Computed values

DFT (LDA) predicts that Al₆GaScN₈ in P1 has a unit-cell volume of 172.4 Å³ and a number of atoms in the cell of 16.

DFT (r2SCAN) gives GaZr₂C in R3m a unit-cell volume (hexagonal axes, 12 atoms) of 204.5 Å³.

DFT (r2SCAN) gives Cu₆DyO₈Cl in Fm3̄m a unit-cell volume of 772.5 Å³, a number of formula units Z of 4 and a volume per atom of 12.07 Å³.

r2SCANh predicts that TaAlCa₂O₆ in P2₁/c has a unit-cell volume of 220.0 Å³ and a number of atoms in the cell of 20.

r2SCAN+U gives V₂CsO₅ in P2₁/c a unit-cell volume (32 atoms) of 552.3 Å³.

TM gives SnNbSc in P4/nmm a unit-cell volume (6 atoms) of 127.5 Å³ and a volume per atom of 21.26 Å³.

DFT (PBEsol) gives hcp cobalt metal a unit-cell volume of 20.72 Å³, a number of atoms in the cell of 2 and a volume per atom of 10.36 Å³.

DFT (r2SCAN) gives Zn₂Y₂O₅ in Pnma a unit-cell volume (36 atoms) of 476.6 Å³.